Calculated properties

Formula  Space group  Case  Theory  Remark  Result
Na2Pd(NO2)4  Pna21  -  r²SCAN  -  single-crystal elastic constant C44 15.4 GPa; single-crystal elastic constant C55 15.8 GPa; single-crystal elastic constant C66 10.5 GPa
Ti2CuNiAl10  Pm  -  GGA-PBEsol  -  average distance from Cu to its 12 nearest neighbors 2.704 Å; average distance from Ni to its 12 nearest neighbors 2.690 Å
Cs4U2V2O13  Pmmn  -  r2SCAN + SOC  -  valence-band spin splitting 0.00 meV; spin-splitting coefficient α_VB 0.00 eV Å; magnitude of the conduction-band spin splitting 0.00 meV; SOC-induced spin-splitting parameter α (conduction band) 0.00 eV Å
LiTlHg2I6  R-3  -  r2SCAN+rVV10  -  I NQR frequency ν_NQR (highest line) 266 MHz
a-Ge0.7Zr0.3O2/4H-SiC insulator-semiconductor interface  -  -  r²SCAN  a learned potential made the glass  density ρ of the insulating film 3.94 g/cm^3; ion-clamped dielectric constant of the insulator 2.97
ordered Y3In0.75Al0.25  P4/mmm  V_{In} (q = 0) (site 1 of 2), supercell size: 32 atoms  HSE06  -  DOS within ~0.4 eV of E_F 1.167 states/eV per atom
FeSi4P4  P1  holes  HSE06 + SOC  -  maximum S²σ/τ at 300 K 9.0 ×10¹⁰ W/(m K² s); maximum S²σ/τ at 600 K 32 ×10¹⁰ W/(m K² s); maximum S²σ/τ at 900 K 53 ×10¹⁰ W/(m K² s)
defect chalcopyrite CdGa2Te4  -  -  G₀W₀@r2SCAN (with r2SCAN's spin-orbit coupling added)  -  calculated min. direct gap (G0W0, incl. SOC) 1.91 eV; calculated difference between the direct and fundamental band gaps (G0W0+SOC) 0.00 eV
CdAl4As4S  R3m  hole carriers  HSE06 + SOC  -  thermoelectric power (TEP) at 900 K with doping of 1e+18 per cubic centimetre 624 μV/K; thermoelectric power (TEP) at 900 K with doping of 1e+19 per cubic centimetre 428 μV/K; thermoelectric power (TEP) at 900 K with doping of 1e+20 per cubic centimetre 246 μV/K; thermoelectric power (TEP) at 900 K with doping of 1e+21 per cubic centimetre 118 μV/K
(11-20)-oriented Mg15BeO16 surface  R3m  -  r²SCAN  -  surface energy per unit area 1.72 J/m^2
(100)-oriented Cd4BeS5 surface  I-4  terminated by S over Cd and Cd  r²SCAN  -  out-of-plane displacement of outer sulfur atoms (positive away from the slab centre) 0.21 Å
GaN  -  Cd_{Ga}-Be_{Ga} complex  HSE06  shallow levels aren't counted  lowest stable charge state -2 e